First-principles data

[HSE] cesium manganese fluoride Cs3MnF6 (I4/mmm, tetragonal): calculated band gap = 3.47 eV
[HSE] sodium manganese oxide Na5MnO4 (Pmn21, orthorhombic): calculated band gap = 3.04 eV
[HSE] Li12AgTi5Si6O29 (P4mm, tetragonal): calculated band gap = 1.04 eV
[HSE06+D3] ZrGe2N4 (R-3m, rhombohedral): calculated band gap = 2.59 eV
[r²SCAN] Hf2FePdCu2Al2 (P-4m2, tetragonal): calculated band gap = 0.00 eV
[M06-SX] Ca2Mg2SiGe (Cm, monoclinic): calculated band gap = 0.28 eV
[HSE] Na2V(CO3)(PO4) (P21, monoclinic): calculated band gap = 3.28 eV
[HSE] Rb2BaPt2(CN)8 (P4/mmm, tetragonal): calculated band gap = 3.15 eV
[r²SCAN] Sr3V2O8 (C2), -1.6% biaxial strain in the (001) plane: calculated band gap = 4.06 eV [observed: unstrained Sr3V2O8 (rhombohedral, R-3m): optical gap = 3.85 eV (fundamental absorption boundary, optical absorption)]
[HSE] RbLiCrO4 (P31c): calculated band gap = 4.43 eV
[r²SCAN] magnesium mercury sulfide MgHg2S3 (Cc, monoclinic), under uniaxial strain of -1.2% in the [010] direction: calculated band gap = 1.05 eV
[mBEEF] Ga2TaBiO8 (Cmmm), at 6 GPa: calculated band gap = 0.79 eV